DFT results

crystal; symmetry; system; functional; result
Ag2InGaTe4; I-42m; -; vdW-DF2; average volume per atom 36.7 Å^3/atom
Zr4NSe5; C2/m, no. 12; -; DFT-r2SCAN; "mean atoms-in-molecules (AIM) basin volume for Zr 13.5 Å^3; mean atoms-in-molecules (AIM) basin volume for N 14.6 Å^3; mean atoms-in-molecules (AIM) basin volume for Se 28.6 Å^3"
Sr2EuTaO6; R-3, no. 148; -; DFT-r2SCAN; "computed min. direct gap 0.84 eV; computed energy gap including spin-orbit interaction 0.60 eV"
lanthanum dysprosium oxide; Pnma, no. 62; -; BSE on r2SCAN; "linear dichroism at the O 1s absorption edge 0.93 Mb; energy of the first O K-edge peak below the conduction band minimum (BSE) 0.7 eV"
Ge(TeO3)2; P21/c; at 600 K; DFT-r2SCAN; "cubic-to-harmonic force ratio in percent at classical thermal displacements 20; percent of heat-carrying phonon scattering due to four-phonon processes 12; percentage contribution of tunneling to thermal conductivity 10"
RbMn2Cl5; Cmcm, no. 63; -; r2SCAN+U+rVV10; "Rb phonon band center 80 cm-1; Mn phonon band center 143 cm-1; Cl phonon band center 159 cm-1"
NiMoO4·H2O; C2/c; -; r2SCAN+U; "b-axis electron effective mass 2.2 m0; conduction-band effective mass 9° off the bc-plane normal 3.4 m0; me* (9° from [001]) 5.7 m0"
K2Li2UTe4; C2/m, no. 12; -; r2SCAN+rVV10; magnetization M 0.00 μ_B/atom